First-principles data

According to DFT (r2SCAN), tetragonal Ti10CoSnSb4 (I422, no. 97) has a mean Bader basin volume (Ti) of 12.7 Å³, a mean Bader basin volume (Co) of 19.3 Å³, a mean Bader basin volume (Sn) of 25.2 Å³ and a mean Bader basin volume (Sb) of 28.6 Å³.

At the r2SCAN+rVV10 level, monoclinic Ta2NbTe6 (C2/m, no. 12) shows a mean Bader basin volume (Ta) of 15.6 Å³, a mean Bader basin volume (Nb) of 15.9 Å³ and a mean Bader basin volume (Te) of 32.3 Å³.

According to DFT (r2SCAN), orthorhombic La2Co2AlC (Immm, no. 71) has a mean Bader basin volume (La) of 23.1 Å³, a mean Bader basin volume (Co) of 20.2 Å³, a mean Bader basin volume (Al) of 15.1 Å³ and a mean Bader basin volume (C) of 13.4 Å³.

At the DFT (r2SCAN) level, HfTiSi2 (Pmc21) shows a mean Bader basin volume (Hf) of 14.3 Å³, a mean Bader basin volume (Ti) of 11.1 Å³ and a mean Bader basin volume (Si) of 19.2 Å³.

At the DFT (r2SCAN) level, MnCoIr6 (P4/mmm) shows a mean Bader basin volume (Mn) of 8.9 Å³, a mean Bader basin volume (Co) of 9.2 Å³ and a mean Bader basin volume (Ir) of 15.3 Å³.

At the DFT (r2SCAN) level, monoclinic Ca8Ag2In (Cm, no. 8) shows a mean Bader basin volume (Ca) of 20.0 Å³, a mean Bader basin volume (Ag) of 66.6 Å³ and a mean Bader basin volume (In) of 68.5 Å³.

According to DFT (r2SCAN), LaMgB12 (P4/mmm) has a mean Bader basin volume (La) of 19.7 Å³, a mean Bader basin volume (Mg) of 6.9 Å³ and a mean Bader basin volume (B) of 9.5 Å³.

At the DFT (r2SCAN) level, monoclinic Pd4InBi (C2/m, no. 12) shows a mean Bader basin volume (Pd) of 17.5 Å³, a mean Bader basin volume (In) of 15.3 Å³ and a mean Bader basin volume (Bi) of 20.7 Å³.

According to r2SCAN+rVV10, orthorhombic Cs2SrMgSb2 (Ibam, no. 72) has a mean Bader basin volume (Cs) of 43.8 Å³, a mean Bader basin volume (Sr) of 22.4 Å³, a mean Bader basin volume (Mg) of 8.9 Å³ and a mean Bader basin volume (Sb) of 63.5 Å³.

According to DFT (r2SCAN), hexagonal Pd3Bi (P6_3/mmc, no. 194) has a mean Bader basin volume (Pd) of 16.7 Å³ and a mean Bader basin volume (Bi) of 19.1 Å³.

According to DFT (r2SCAN), RhGe13Si17P (P1) has a mean Bader basin volume (Rh) of 23.9 Å³, a mean Bader basin volume (Ge) of 22.3 Å³, a mean Bader basin volume (Si) of 19.5 Å³ and a mean Bader basin volume (P) of 23.1 Å³.

According to r2SCAN+rVV10, triclinic KAg2IrBr8 (P-1, no. 2) has a mean Bader basin volume (K) of 20.5 Å³, a mean Bader basin volume (Ag) of 19.4 Å³, a mean Bader basin volume (Ir) of 16.1 Å³ and a mean Bader basin volume (Br) of 32.2 Å³.

According to DFT (r2SCAN), rhombohedral Y4Ru2Rh (R-3m, no. 166) has a mean Bader basin volume (Y) of 16.6 Å³, a mean Bader basin volume (Ru) of 32.4 Å³ and a mean Bader basin volume (Rh) of 24.3 Å³.

According to DFT (r2SCAN), rhombohedral TlAg(BF4)2 (R-3, no. 148) has a mean Bader basin volume (Tl) of 28.4 Å³, a mean Bader basin volume (Ag) of 20.6 Å³, a mean Bader basin volume (B) of 1.0 Å³ and a mean Bader basin volume (F) of 15.1 Å³.

At the DFT (r2SCAN) level, NiCuBi (P4/nmm) shows a mean Bader basin volume (Ni) of 12.2 Å³, a mean Bader basin volume (Cu) of 13.6 Å³ and a mean Bader basin volume (Bi) of 24.3 Å³.

According to r2SCAN+U+rVV10, TlMnSn2Cl8 (P-1) has a mean Bader basin volume (Tl) of 31.1 Å³, a mean Bader basin volume (Mn) of 9.7 Å³, a mean Bader basin volume (Sn) of 24.5 Å³ and a mean Bader basin volume (Cl) of 28.8 Å³.

According to r2SCAN+rVV10, monoclinic La6Bi3As2Se (C2/m, no. 12) has a mean Bader basin volume (La) of 24.2 Å³, a mean Bader basin volume (Bi) of 44.9 Å³, a mean Bader basin volume (As) of 37.2 Å³ and a mean Bader basin volume (Se) of 35.6 Å³.

According to DFT (r2SCAN), Cu3RhO6 (R3) has a mean Bader basin volume (Cu) of 7.9 Å³, a mean Bader basin volume (Rh) of 10.9 Å³ and a mean Bader basin volume (O) of 10.5 Å³.

At the DFT (r2SCAN) level, rhombohedral CdO (R3m, no. 160) shows a mean Bader basin volume (Cd) of 17.7 Å³ and a mean Bader basin volume (O) of 14.9 Å³.

At the DFT (r2SCAN) level, Sr3BiV3O12 (C2/m) shows a mean Bader basin volume (Sr) of 16.5 Å³, a mean Bader basin volume (Bi) of 17.1 Å³, a mean Bader basin volume (V) of 7.3 Å³ and a mean Bader basin volume (O) of 15.0 Å³.

According to DFT (r2SCAN), monoclinic Ba2RhGa2 (C2/m, no. 12) has a mean Bader basin volume (Ba) of 30.6 Å³, a mean Bader basin volume (Rh) of 26.9 Å³ and a mean Bader basin volume (Ga) of 28.0 Å³.

At the DFT (r2SCAN) level, ullmannite-type IrSbSe shows a mean Bader basin volume (Ir) of 20.0 Å³, a mean Bader basin volume (Sb) of 19.9 Å³ and a mean Bader basin volume (Se) of 20.5 Å³.

According to DFT (r2SCAN), Li2EuGeSe4 (I-42m) has a mean Bader basin volume (Li) of 4.0 Å³, a mean Bader basin volume (Eu) of 21.8 Å³, a mean Bader basin volume (Ge) of 14.7 Å³ and a mean Bader basin volume (Se) of 36.3 Å³.

According to r2SCAN+rVV10, monoclinic TlScCl4 (P2/c, no. 13) has a mean Bader basin volume (Tl) of 31.2 Å³, a mean Bader basin volume (Sc) of 9.7 Å³ and a mean Bader basin volume (Cl) of 32.4 Å³.

According to DFT (r2SCAN), Ba7Nb6O21 (R-3m) has a mean Bader basin volume (Ba) of 21.6 Å³, a mean Bader basin volume (Nb) of 9.5 Å³ and a mean Bader basin volume (O) of 13.1 Å³.

At the r2SCAN+rVV10 level, monoclinic CH2ClF (P2_1, no. 4) shows a mean Bader basin volume (C) of 7.4 Å³, a mean Bader basin volume (H) of 5.7 Å³, a mean Bader basin volume (Cl) of 28.9 Å³ and a mean Bader basin volume (F) of 15.0 Å³.

At the DFT (r2SCAN) level, Ti2PdGe2 (C2/m) shows a mean Bader basin volume (Ti) of 11.6 Å³, a mean Bader basin volume (Pd) of 18.7 Å³ and a mean Bader basin volume (Ge) of 19.1 Å³.

At the DFT (r2SCAN) level, hexagonal Y5Al3 (P6_3/mcm, no. 193) shows a mean Bader basin volume (Y) of 20.7 Å³ and a mean Bader basin volume (Al) of 39.3 Å³.

At the DFT (r2SCAN) level, triclinic AgGa5Al2 (P1, no. 1) shows a mean Bader basin volume (Ag) of 19.6 Å³, a mean Bader basin volume (Ga) of 18.7 Å³ and a mean Bader basin volume (Al) of 14.2 Å³.

At the DFT (r2SCAN) level, hexagonal NaTaSeS (P6_3mc, no. 186) shows a mean Bader basin volume (Na) of 8.9 Å³, a mean Bader basin volume (Ta) of 14.4 Å³, a mean Bader basin volume (Se) of 27.3 Å³ and a mean Bader basin volume (S) of 24.9 Å³.

According to DFT (r2SCAN), La2Pt3Ge (Fmmm) has a mean Bader basin volume (La) of 21.0 Å³, a mean Bader basin volume (Pt) of 25.2 Å³ and a mean Bader basin volume (Ge) of 19.5 Å³.

According to DFT (r2SCAN), hexagonal Hf6FeGa2 (P-62m, no. 189) has a mean Bader basin volume (Hf) of 17.6 Å³, a mean Bader basin volume (Fe) of 20.3 Å³ and a mean Bader basin volume (Ga) of 23.3 Å³.